First-principles data

GaNbF$_8$ (Cmmm) / PBEsol / cell volume: 261.4 Å³ / number of formula units Z: 2 / volume per atom: 13.07 Å³
BaSrAl$_7$Ge (P4mm) / PET-OMat-S (machine-learned potential) / cell volume: 228.8 Å³ / number of atoms in the cell: 10
Hg$_2$CdSeTe$_2$ (I$\bar{4}$m2) / PBE / cell volume (12 atoms): 416.3 Å³
tetragonal scheelite BiVO$_4$ / r2SCAN / cell volume: 305.8 Å³ / number of atoms in the cell: 24